First-principles data

With r2SCAN+SOC, we obtain for BaNiCrS3 (Cmcm) a μ_orb of Ni (spins ∥ b) of 0.065 Bohr magnetons and a m_L(Ni) with spins along the c direction of 0.073 Bohr magnetons.

With r2SCAN+rVV10, we obtain for P-4m2 Si3Ge(112) [diamond structure (110)] on I-42d CuAlSe2(110) (remark: not checked against measurements) a VBO (Si3Ge relative to CuAlSe2) of 0.48 eV and a CBO (Si3Ge relative to CuAlSe2) of -0.58 eV.

Calculations on N substituting for O (N(O)) in scheelite-type CaSeO4 with DFT-HSE06 yield a (3+/2+) thermodynamic transition level above the valence band edge of 1.32 eV, a (3+/2+) thermodynamic transition level below the conduction band edge of 4.46 eV, a (0/1-) thermodynamic transition level above the valence band edge of 2.88 eV and a (0/1-) thermodynamic transition level below the conduction band edge of 2.90 eV.

With r2SCAN+rVV10, we obtain for NaPbYO3 (P21/m) a NN Y–O separation of 2.25 Å, a NN Pb–O separation of 2.27 Å and a NN Na–O separation of 2.40 Å.

With r2SCAN+rVV10, we obtain for R-3m SrCeN2(10-14) on Fd-3m C(100) a shortest film–substrate distance of 2.65 Å and a dipole potential step across the interface of -2.06 eV.

Calculations on EuIrAl4Si2(001) surface (P4/mmm) (top layer a half-occupied layer of Eu, then Si) with DFT-r2SCAN yield a direction-averaged surface stress (tensile positive) of 1.8 N/m.

With r2SCAN+rVV10, we obtain for Sn3PoSe8 (R-3m) a number of electrons in occupied 5s states per Sn atom of 1.3, a band center ε_5s − E_VBM of occupied Sn states of -7.59 eV, a number of electrons in occupied 5p states per Sn atom of 2.1, a number of electrons in occupied 6p states per Po atom of 3.0, a number of electrons in occupied 4p states per Se atom of 4.4 and a band center ε_4p − E_VBM of occupied Se states of -2.14 eV.

With DFT-r2SCAN, we obtain for La7PN5 (Cmcm) a maximum ρλ over the transport axes of 130 ×10⁻¹⁶ Ω m².

With MACE-MPA-0 (machine-learned potential), we obtain for CrCu4 (I4/m) a lowest zone-center optical phonon frequency (negative if imaginary) of 138.8 cm^-1.

With r2SCAN with HSE06 band edges, we obtain for F substituting for Se (F(Se)) in chalcopyrite AgGaSe2 (growth conditions giving the lowest defect formation energy) a ΔH_f (E_F = E_VBM + E_g/2) of 1.23 eV.

With DFT-r2SCAN, we obtain for Ba2Mg2Zn (C2/c) a Ba 5d contribution to N(E_F) in states per eV per Ba atom of 1.12 and a Zn 3d contribution to N(E_F) in states per eV per Zn atom of 0.004.

With HSE06, of the electrons alone, at long wavelengths, we obtain for KCu2ScB2S6 (P-3) a Δn of 0.614 and an index of refraction (n) of 2.143.